r²SCAN+rVV10 with HSE06 band edges gives hexagonal MoS2(0001)/orthorhombic Ca2SnO4(010) a VBM of the film relative to the substrate of 0.92 eV and a CBM of the film relative to the substrate of -2.11 eV.

r²SCAN+rVV10 predicts that Ba4Te3S [Pmmm] has a Ba 5p electron count per atom (filled states) of 6.0, an occupied Ba 5p band center relative to the valence band maximum of -12.51 eV, a Te 5s electron count per atom (filled states) of 1.9, an occupied Te 5s band center relative to the valence band maximum of -9.33 eV, a Te 5p electron count per atom (filled states) of 5.4 and an occupied Te 5p band center relative to the valence band maximum of -1.03 eV.

r2SCAN meta-GGA gives orthorhombic Au2 Ca6 Mg1 [Immm, no. 71] a mean atoms-in-molecules (AIM) charge on Ca of 1.17 e, a mean atoms-in-molecules (AIM) charge on Mg of -1.79 e and a mean atoms-in-molecules (AIM) charge on Au of -2.61 e.

r²SCAN+SOC gives Li2RaMg(PO4)2 [P-3] a spin-splitting energy ΔE (VB) of 0.00 meV, a spin-splitting coefficient αVB of 0.00 eV Å, a CB spin splitting of 0.00 meV and a SOC-induced spin-splitting parameter α (conduction band) of 0.00 eV Å.

r2SCAN meta-GGA predicts that tetragonal Ni3 Pt5 Si4 [I-42m, no. 121] (ordered, space group I-42m, 75% unlike pairs) has a cell volume per atom of 14 Å³/atom.

SevenNet-l3i5 (machine-learned potential) predicts that tetragonal Cd2 Mg1 S2 Te1 [I-4m2, no. 119] has a lowest ω_opt(Γ) (< 0 if imaginary) of 38.24 cm^-1.

r2SCAN meta-GGA predicts that monoclinic Be2 Pa3 Si4 [C2/m, no. 12] has a color coordinate L* of 72, an a* value of 2, a CIELAB b* of -7 and a chroma in the CIE L*a*b* colour space of 8.

r2SCAN meta-GGA gives rock salt MgSe [Fm-3m, no. 225] a ⟨ε_static⟩ of 17.1, a mean polar optical phonon energy of 39 meV and an average phonon energy of 21 meV.